At the r2SCAN meta-GGA level, HfCrB4 [Cmmm, orthorhombic] shows a states at Fermi level with spin-orbit coupling of 0.24 per eV per atom and a cohesive energy with spin-orbit coupling of 6.40 eV/atom.
At the r2SCAN meta-GGA level, K3NaOs2O9 [P63/mmc, hexagonal] shows an electrons per atom (filled shells, K 3p) of 6.0, a band centre from the Fermi level (filled shells, K 3p) of -13.37 eV, an electrons per atom (filled shells, Os 5d) of 4.8, a band centre from the Fermi level (filled shells, Os 5d) of -6.76 eV, an electrons per atom (filled shells, O 2p) of 4.8 and a band centre from the Fermi level (filled shells, O 2p) of -4.10 eV.
According to r2SCAN meta-GGA, chalcopyrite ZnSiP2 [I-42d, tetragonal] has a field gradient Vzz (P) of -5.37 ×10²¹ V/m² and a field gradient's asymmetry (P) of 0.89.
At the r²SCAN+rVV10 level, La6Au2PN [P21/c, monoclinic] shows an electrons per atom (filled shells, La 5d) of 2.1, a band centre from the Fermi level (filled shells, La 5d) of -1.79 eV, an electrons per atom (filled shells, La 4f) of 0.1, a band centre from the Fermi level (filled shells, La 4f) of -2.03 eV, an electrons per atom (filled shells, Au 5d) of 9.5 and a band centre from the Fermi level (filled shells, Au 5d) of -4.86 eV.
According to r2SCAN meta-GGA, ErRh3B2 [P6/mmm, hexagonal] has a field gradient Vzz (Rh) of 7.10 ×10²¹ V/m², a field gradient's asymmetry (Rh) of 0.78, a field gradient Vzz (B) of -0.47 ×10²¹ V/m², a field gradient's asymmetry (B) of 0.00, a quadrupole coupling size (B) of 0.461 MHz and a highest NQR line (B) of 0.231 MHz.
According to HSE06 + spin-orbit coupling, AgInSe2 [Pna21] has a undoped conductivity over relaxation time (600 K) of 0.00023 ×10¹⁸ per Ω m s and a undoped conductivity over relaxation time (900 K) of 0.011 ×10¹⁸ per Ω m s.
At the r²SCAN+rVV10 level, Ba2YS3 [C2/m, monoclinic] shows a permittivity at 633 nm (ε1) of 1.6 and a permittivity at 633 nm (ε2) of 0.37.
According to r2SCAN meta-GGA, RuIr2 [Immm, orthorhombic] has a shear modulus of 247 GPa and a Young's modulus of 606 GPa.
At the HSE06 + spin-orbit coupling level, holes in Bi2GeSe4 [R-3m] shows a Seebeck coefficient at 300 K (doping 1e+18 per cm³) of 319 μV/K, a Seebeck coefficient at 300 K (doping 1e+19 per cm³) of 167 μV/K, a Seebeck coefficient at 300 K (doping 1e+20 per cm³) of 135 μV/K and a Seebeck coefficient at 300 K (doping 1e+21 per cm³) of 64 μV/K.
At the r²SCAN+rVV10 level, rock-salt KI(100)/monoclinic HfO2(10-1), fit 2 shows a work of separation of 0.499 J/m², a shortest distance across of 2.55 Å and an interface dipole of -0.767 eV.
At the HSE06 hybrid DFT level, CMo2 [P-3m1, trigonal] (+0.75% biaxial strain in the (10-10) plane) shows a lowest optical phonon at the zone centre (negative if imaginary) of 195.9 cm⁻¹.
According to r2SCAN meta-GGA, CaAuAl3 [I4mm, tetragonal] has a plasma frequency of 5.54 eV, a rms Fermi velocity of 8.24 ×10⁵ m/s, a resistivity times mean free path of 13.7 ×10⁻¹⁶ Ω m², a lowest plasma frequency of 5.52 eV, a highest plasma frequency of 5.56 eV and a resistivity times mean free path along best axis of 13.7 ×10⁻¹⁶ Ω m².
At the SG4 level, AuScS2 [R-3m, rhombohedral] shows a lowest optical phonon at the zone centre (negative if imaginary) of 71.72 cm⁻¹.
At the HSE06 hybrid DFT level, K6AgSn2 [R-3m, rhombohedral] shows a calculated gap of one spin of 0.32 eV.
According to r2SCAN meta-GGA, Sc2Si3 [Fdd2] has an absorption of a small sphere in water (400 to 700 nm) of 12 μm²/μm³ and an absorption of a small sphere in water (700 to 1350 nm) of 4.1 μm²/μm³.
According to r2SCAN meta-GGA, In3Ga4Ge2 [P-62m, hexagonal] has a reflectance (450 nm) of 85 %, a reflectance (550 nm) of 84 %, a reflectance (633 nm) of 84 % and a reflectance (650 nm) of 83 %.
At the DFT (PBEsol) level, InMg5 [P4/mmm] shows a lowest optical phonon at the zone centre (negative if imaginary) of 59.21 cm⁻¹, a resistivity from phonons at 300 K (in the basal plane) of 4.840 μΩ cm, a resistivity from phonons at 300 K (along c) of 5.901 μΩ cm, an electron-phonon coupling constant λ of 0.336 and an electrons' mean free path at 300 K of 17.88 nm.
At the an optimally tuned hybrid (PBE-based) level, ThTi2O6 [P-31m, trigonal] shows a tuned share of exact exchange at short range of 22.4 % and a spread of the Wannier function that it's tuned on of 1.13 Å².
At the r2SCAN meta-GGA level, Ta2V3Si [P63/mmc, hexagonal] shows an interband ε2 (3 eV) of 18 and an interband ε2 (5 eV) of 11.
According to r²SCAN + spin-orbit coupling, electrons as charge carriers in layered antiperovskite Li7O2Br3 has a Seebeck coefficient at 600 K (doping 1e+18 per cm³) of -493 μV/K, a Seebeck coefficient at 600 K (doping 1e+19 per cm³) of -298 μV/K, a Seebeck coefficient at 600 K (doping 1e+20 per cm³) of -136 μV/K and a Seebeck coefficient at 600 K (doping 1e+21 per cm³) of -88 μV/K.
At the HSE06 hybrid DFT level, FeVO3 [P21/c, monoclinic] shows a sizes of the largest moments within atomic spheres (Fe) of 3.37 μB and a sizes of the largest moments within atomic spheres (V) of 0.76 μB.
At the r2SCAN meta-GGA level, zinc-blende CoSe shows a net moment of 0.00 μB per atom.
According to r2SCAN meta-GGA, PbCdTeO6 [P-31c] has an electrons per atom (filled shells, Pb 6s) of 0.9, a band centre from the valence band top (filled shells, Pb 6s) of -6.91 eV, an electrons per atom (filled shells, Pb 6p) of 0.9, a band centre from the valence band top (filled shells, Pb 6p) of -3.41 eV, an electrons per atom (filled shells, Cd 4d) of 9.9 and a band centre from the valence band top (filled shells, Cd 4d) of -5.91 eV.
At the r²SCAN+rVV10 level, HgCdPBr [Pmma, orthorhombic] shows an energy above hull of 47 meV/atom, a cohesive energy of 2.20 eV/atom, a density of 6.09 g/cm³ and a formation energy with spin-orbit coupling of -0.428 eV/atom.